Calculated properties

Mn3Co4Al (I4/mmm), (103) surface
functional: r2SCAN meta-GGA
surface energy: 2.6 J m-2